Computed values

We ran EAM (force field) on PdPb₄ (space group Ccce) and found that its volume of the conventional unit cell is 578.5 Å³, its number of atoms in the cell is 20 and its volume per atom is 28.92 Å³.
We ran r²SCAN on SrCu₃O₃ (space group I4̄m2) and found that its conventional cell volume (Z = 2) is 211.4 Å³ and its volume per atom is 15.10 Å³.
When wurtzite boron nitride is calculated with RPBE, the unit cell volume is 24.16 Å³ and the number of formula units Z is 2.
We ran GGA-PBEsol on MgRuNiGa (space group F4̄3m) and found that its unit cell volume (Z = 4) is 210.1 Å³.
When BaSrPBr (space group R3m) is calculated with PET-OMat-S+D3(BJ) (machine-learned potential), the unit cell volume (hexagonal axes) is 405.6 Å³ and the number of formula units Z is 3.
When delafossite PdCoO2 (space group R-3m) is calculated with SevenNet-0 (machine-learned potential), the unit cell volume (hexagonal axes, 12 atoms) is 142.6 Å³.
When Mn₃Ta₂O₈ (space group I4₁/a) is calculated with revPBE, the volume of the unit cell (Z = 8) is 1323 Å³.
When body-centered cubic columbium is calculated with GGA-PBE, the unit-cell volume is 36.17 Å³, the number of atoms in the cell is 2 and the volume per atom is 18.08 Å³.
When HfNb₂N₃ (space group P3̄m1) is calculated with GGA-PBEsol, the volume of the conventional unit cell is 64.64 Å³, the number of formula units Z is 1 and the volume per atom is 10.77 Å³.
We ran r2SCAN+rVV10 on BaAg₂SnTe₄ (space group I222) and found that its cell volume V (Z = 2) is 536.0 Å³.
When AgAlGeSe4 (space group I-4) is calculated with r2SCAN+rVV10, the volume of the unit cell (14 atoms) is 347.6 Å³.
When Cu₄In₂SnBi (space group Pmm2) is calculated with GGA-PBEsol, the conventional cell volume (Z = 1) is 149.9 Å³.
We ran GGA-PBEsol on GaAl₄PSb₄ (space group R3m) and found that its cell volume (hexagonal axes) is 818.6 Å³ and its number of atoms in the cell is 30.
We ran PET-MAD-S 1.6 (machine-learned potential) on TiSi2O6 (space group C222) and found that its cell volume V is 280.5 Å³ and its number of formula units Z is 2.
When CaRhGe₃ (space group I4mm) is calculated with r²SCAN, the volume of the unit cell (10 atoms) is 193.0 Å³.
We ran r2SCAN+U on IrMoO₆ (space group R3̄) and found that its volume of the conventional unit cell (hexagonal axes, Z = 3) is 305.8 Å³.